Calculated properties

Cu7Ge (No. 225) was studied in the RPA on a reaction (on r2SCAN's orbitals), where its energy given off on taking up solid S by the RPA equals 0.79 eV per S atom.